First-principles data

* Ag$_{2}$HgGeS$_{4}$ [Pc]: r2SCAN meta-GGA lightest principal electron mass 0.14 m_0, electron effective mass in the heaviest direction 0.16 m_0, energy separation to the next conduction band at the CBM 1.35 eV, smallest splitting between the lowest and next conduction bands near the conduction band minimum 1.25 eV, absolute CBM offset between spin channels 0.00 eV, m$_{h}$* along the lightest direction 1.06 m_0